Simulation summary

According to r2SCAN, Rb₂SrMgH₆ (Fm3̄m) has a number of electrons in occupied 4p states per Rb atom of 6.0, an occupied Rb 4p band centre relative to the VBM of -10.27 eV, a number of electrons in occupied 1s states per H atom of 1.7 and an occupied H 1s band centre relative to the VBM of -1.08 eV.